Computed values

With r2SCAN, we obtain for YHf2N3 (space group P-3m1) an elastic constant C11 of 460 GPa, an elastic constant C12 of 119 GPa, an elastic constant C13 of 142 GPa, an elastic constant C33 of 440 GPa, an elastic constant C44 of 184 GPa and an elastic constant C14 of 25.8 GPa.